compound	symmetry	method	result
Fe5Ge4	I4/m	r²SCAN	Wulff-averaged surface energy 1.10 J/m²; area fraction of the dominant facet family in the Wulff shape 57 %; Wulff shape flatness 1; elongation of the equilibrium morphology 1.35; equilibrium morphology sphericity 0.89; E_f of a 5 nm nanoparticle 0.203 eV atom⁻¹
Ni-Pd compound Ni₂Pd	Immm	r²SCAN	Wulff-averaged surface energy 1.812 J/m²; Wulff shape flatness 1; elongation of the equilibrium morphology 1.04; equilibrium morphology sphericity 0.93; E_f of a 5 nm nanoparticle 0.223 eV atom⁻¹